At the DFT-r2SCAN level, Mn2Pt9Ga (space group P4/mmm) shows a 4p-projected electron count per Ga site in the occupied bands of 2.2 and an occupied Ga 4p band centre relative to E$_{F}$ of -5.02 eV.

According to DFT-r2SCAN, Sr$_{2}$MgO$_{2}$F$_{2}$ (space group #139) has a net magnetization of 0.00 μB per atom.

According to DFT-PBEsol, WRh$_{4}$Pt$_{4}$ (space group #139) has a lowest ω$_{opt}$(Γ) (< 0 if imaginary) of 113.4 cm⁻¹.

At the DFT-r2SCAN level, Mg3Pd4Ga4 (space group Immm) shows a density of states at the Fermi energy of 0.31 per eV per atom.

According to DFT-r2SCAN, Ta$_{6}$V$_{3}$Ni$_{3}$C$_{2}$ (space group #44) has a DOS at E$_{F}$ with SOC of 0.72 per eV per atom and a cohesion energy calculated with SO coupling of 6.72 eV/atom.

At the DFT-r2SCAN level, MgPd$_{6}$Pt (space group #225) shows a DOS at E$_{F}$ with SOC of 1.26 per eV per atom.

According to DFT-r2SCAN, NiRh$_{4}$ (space group #71) has an interband imaginary permittivity ε″ at 0.5 eV of 208, an interband imaginary permittivity ε″ at 0.75 eV of 139, an interband imaginary permittivity ε″ at 1 eV of 88, an interband imaginary permittivity ε″ at 1.25 eV of 62, an interband imaginary permittivity ε″ at 1.5 eV of 50 and an interband imaginary permittivity ε″ at 2 eV of 30.

At the DFT-HSE06 level, H$_{i}$ in tetraindium triselenide (space group #58) shows a (+/0) defect level above the top of the valence band of 0.60 eV and a (+/0) defect level below the bottom of the conduction band of 0.00 eV.